Simulation summary

[hybrid DFT (HSE06)] Cr2Co (space group Fd-3m): unit-cell volume = 264.4 Å³, number of atoms in the cell = 24
[DFT (LDA)] Cs4SiGeS6 (space group Cm): unit cell volume = 737.9 Å³, number of formula units Z = 2, volume per atom = 30.75 Å³
[DFT (r2SCAN)] HgZn3S4 (space group Amm2): unit cell volume = 336.4 Å³, number of formula units Z = 2, volume per atom = 21.02 Å³
[HSEsol] MgAs2 (space group I4122): cell volume V (Z = 4) = 281.6 Å³
[DFT (r2SCAN)] NbV6Os (space group Pm-3): cell volume V = 112.6 Å³, number of atoms in the cell = 8, volume per atom = 14.07 Å³
[EAM (force field)] Ta5Cu (space group C2/m) (remark: doubtful: it relaxed to a cell whose proportions differ from the given one's by over 8%): conventional cell volume = 204.2 Å³, number of atoms in the cell = 12
[r2SCAN+rVV10] Ag2HgSnTe4 (space group I-4): cell volume V (16 atoms) = 533.6 Å³
[DFT (r2SCAN)] BaAu2O4 (space group I41/a): conventional cell volume = 430.6 Å³, number of formula units Z = 4
[r2SCAN+SOC] W5Mo (space group P-3m1): volume of the unit cell (6 atoms) = 95.24 Å³, volume per atom = 15.87 Å³
[DFT (r2SCAN)] Lu2NpSc2Pt5 (space group P21/m): unit-cell volume = 406.6 Å³, number of atoms in the cell = 20, volume per atom = 20.33 Å³
[DFT (PBEsol)] ScTa2Ga4 (space group I4/mmm): volume of the conventional unit cell = 235.8 Å³, number of atoms in the cell = 14
[hybrid DFT (HSE06)] SrSO4 (strontium sulfate) (space group I41/a): cell volume V = 309.6 Å³, number of atoms in the cell = 24, volume per atom = 12.90 Å³